Computed values

Ga3Si2HSe3 (P-3m1) was studied in r2SCAN+D4, where its net magnetic moment equals 0.00 μB per formula unit.